First-principles data

| Crystal | Space group | Theory | Result |
|---|---|---|---|
| titanium vanadium molybdenum carbide Ti3VMoC5 | R3m, rhombohedral | DFT-r2SCAN | logarithmic average phonon frequency ω_log in r2SCAN 27.8 meV; r2SCAN London penetration depth λL in the clean limit 70 nm; ξ_clean (r²SCAN) 52 nm; spread of SC gap Δ(k) over the FS, r2SCAN 89 %; r2SCAN-calculated λ × mean-squared phonon energy 1096 meV² |
| CuIn2Se4 | I-4 | DFT-r2SCAN | logarithmic average phonon frequency ω_log in r2SCAN 7.8 meV; r2SCAN-calculated λ × mean-squared phonon energy 53 meV² |